Computed values

At the r²SCAN+rVV10 level, CoPaTe2 [R3m] shows a net magnetic moment of 0.00 μB/formula unit.
According to r²SCAN+rVV10, Cu2TeS2 [#12] has a net magnetic moment of 0.00 μB/formula unit.
According to DFT-LDA, RuNi2Cu2 [C2/m] (remark: another spin order may be lower) has a net magnetic moment of 0.70 μB/formula unit.
At the r²SCAN+rVV10 level, NaLiCa4Sb2O2 [#139] shows a net magnetic moment of 0.00 μB/formula unit.
According to r²SCAN+rVV10, CrRu3Al2 [#65] has a net magnetic moment of 1.06 μB/formula unit.
According to DFT (r2SCAN), Cs2FeP2O7 [#9] has a net magnetic moment of 0.00 μB/formula unit.
At the DFT (r2SCAN) level, Ni6ZnSb [P-6m2] shows a net magnetic moment of 0.00 μB/formula unit.
According to DFT (r2SCAN), NbOsBe2 [#225] has a net magnetic moment of 0.00 μB/formula unit.